Calculated properties

r2SCAN+rVV10 run on Na3ZnIn3Cl8 (R-3m) finished: electron mass (in the ab plane) = 0.58 m_e, electron mass (along c) = 0.83 m_e
r2SCAN+rVV10 run on (C₂H₆OS)(CH₂Cl₂) (P1̄, triclinic) finished: electron mass (at 3° from a) = 1.0 m_e, electron mass (at 9° from the normal to the ab plane) = 4.3 m_e, electron mass (at 4° from the normal to the ac plane) = 11 m_e
r2SCAN+rVV10 run on LiCaBiCl6 (P-31c) finished: electron mass (in the ab plane) = 1.6 m_e
r2SCAN+rVV10 run on CuNpO₂(TeO₃)₂ (P1̄, triclinic) finished: electron mass (along c) = 1.8 m_e, electron mass (at 18° from [1−10]) = 14 m_e
r2SCAN+rVV10 run on RbKNaCl3 (P21/m) finished: electron mass (along b) = 0.44 m_e, electron mass (at 17° from c) = 0.45 m_e, electron mass (at 17° from the normal to the bc plane) = 0.46 m_e
r2SCAN+rVV10 run on C4H3KN2O2S (P2/c) finished: electron mass (at 3° from c) = 4.9 m_e, electron mass (along b) = 13 m_e, electron mass (at 3° from the normal to the bc plane) = 14 m_e
r2SCAN run on CsK₂InO₃ (C2/m, monoclinic) finished: electron mass (at 8° from [101]) = 0.41 m_e, electron mass (along b) = 0.43 m_e, electron mass (at 5° from [10−1]) = 0.50 m_e
r2SCAN run on PmOCl (P4/nmm, tetragonal) finished: electron mass (in the ab plane) = 0.46 m_e, electron mass (along c) = 0.70 m_e
r2SCAN+rVV10 run on KAgUSe₃ (Cmcm, orthorhombic) finished: electron mass (along a) = 2.1 m_e, electron mass (along c) = 9.0 m_e, electron mass (along b) = 14 m_e
r2SCAN+rVV10 run on C₂₁H₁₄BrFO₂S (P1̄, triclinic) finished: electron mass (at 16° from [11−1]) = 14 m_e, electron mass (at 7° from [111]) = 32 m_e
r2SCAN+rVV10 run on K4SnSiSe6 (P1) finished: electron mass (at 6° from c) = 0.81 m_e, electron mass (at 3° from [1−10]) = 2.3 m_e, electron mass (at 16° from [110]) = 2.6 m_e
r2SCAN run on NaSr₂ReN₄ (P2₁/m, monoclinic) finished: electron mass (along b) = 0.76 m_e, electron mass (at 15° from [10−1]) = 0.78 m_e, electron mass (at 20° from the normal to the bc plane) = 2.3 m_e
r2SCAN+U run on LiMoF₄ (P2₁/c, monoclinic) finished: electron mass (along c) = 1.3 m_e, electron mass (along b) = 1.8 m_e, electron mass (normal to the bc plane) = 38 m_e
r2SCAN run on K2YbMoO4(PO4) (Ibca) finished: electron mass (along a) = 44 m_e
r2SCAN+rVV10 run on CaAtBr (C2/m, monoclinic) finished: electron mass (along b) = 0.60 m_e, electron mass (at 5° from c) = 0.80 m_e, electron mass (at 5° from the normal to the bc plane) = 3.7 m_e
r2SCAN run on Ag₂SeS₃ (Cc, monoclinic) finished: electron mass (at 11° from a) = 0.41 m_e, electron mass (along b) = 0.58 m_e, electron mass (at 11° from the normal to the ab plane) = 1.6 m_e